Computed values

Os4Ni5 [I4/mmm]
functional: PET-OMat-S (machine-learned potential)
unit cell volume (Z = 2): 225.2 Å³

InGaSe$_{2}$ [P4/mmm]
functional: DFT (PBE)
conventional cell volume: 95.17 Å³
number of formula units Z: 1

CoSbTe [Pmn2$_{1}$]
functional: r2SCAN meta-GGA
cell volume V: 125.5 Å³
number of formula units Z: 2

ZnN$_{2}$ [C2/m]
functional: PBEsol+U
cell volume: 79.93 Å³
number of atoms in the cell: 6

Ta$_{3}$Mo$_{5}$ [P4/mmm]
functional: r2SCAN meta-GGA
cell volume V (8 atoms): 131.1 Å³

ordered SrSe$_{0.25}$Te$_{0.75}$ [Cmmm]
functional: PET-MAD-S 1.6 (machine-learned potential)
cell volume V: 571.6 Å³
number of atoms in the cell: 16
volume per atom: 35.72 Å³

LiCdZnGaO$_{4}$ [Pc]
functional: r2SCAN meta-GGA
cell volume (16 atoms): 195.5 Å³

Ta2MnNi [P4/mmm]
functional: DFT (PBEsol)
cell volume: 55.89 Å³
number of atoms in the cell: 4

Sc$_{2}$HfN$_{3}$ [I4/mmm]
functional: r2SCAN meta-GGA
conventional cell volume (12 atoms): 136.8 Å³

Au$_{2}$Cu [Pnma]
functional: SevenNet-l3i5 (machine-learned potential)
volume of the unit cell (12 atoms): 193.6 Å³
volume per atom: 16.14 Å³

rubidium tellurate (Rb$_{2}$TeO$_{4}$) [I4/mmm]
functional: r2SCAN meta-GGA
cell volume V (14 atoms): 225.5 Å³

ordered Ta$_{0.5}$Nb$_{0.5}$WAl$_{6}$ [Pmmm]
functional: PET-OMat-S (machine-learned potential)
cell volume V: 249.5 Å³
number of atoms in the cell: 16
volume per atom: 15.59 Å³

Fe$_{3}$Ni$_{3}$P$_{2}$ [C2]
functional: r2SCAN meta-GGA
volume of the unit cell: 355.8 Å³
number of atoms in the cell: 32
volume per atom: 11.12 Å³

Mg4BiSbAs2O12 [Amm2]
functional: r2SCAN meta-GGA
unit cell volume: 520.0 Å³
number of atoms in the cell: 40

Cd3HgSSe3 [Amm2]
functional: DFT (PBEsol)
cell volume: 438.4 Å³
number of formula units Z: 2
volume per atom: 27.40 Å³

Ba2B6O9(OH)4 [P21]
functional: rVV10
cell volume V (Z = 2): 502.5 Å³
volume per atom: 10.05 Å³

Cu$_{3}$Zn [Pmmm]
functional: DFT (PBEsol)
cell volume V (4 atoms): 47.36 Å³

LiCa$_{2}$ZnAsTe$_{2}$ [R3m]
functional: HSE06 hybrid DFT
conventional cell volume (hexagonal axes, 21 atoms): 542.2 Å³

Fr3NpF6 [C2/m]
functional: r2SCAN+U
unit cell volume (20 atoms): 533.4 Å³

Sr3Mg2Bi4 [C2/m]
functional: r2SCAN+rVV10
volume of the conventional unit cell (18 atoms): 596.7 Å³
volume per atom: 33.15 Å³

Na2CuCl3 [I4/mmm]
functional: SCAN
conventional cell volume (Z = 2): 236.6 Å³

TlO [I4/mmm]
functional: r2SCAN meta-GGA
cell volume V (Z = 4): 162.3 Å³

Hf$_{3}$Zr$_{2}$Nb$_{3}$N$_{8}$ [Im-3m]
functional: r2SCAN meta-GGA
unit cell volume: 729.6 Å³
number of atoms in the cell: 64

K$_{2}$Au$_{2}$I$_{3}$F$_{3}$ [Fmm2]
functional: DFT (PBE)
unit cell volume (40 atoms): 1455 Å³
volume per atom: 36.37 Å³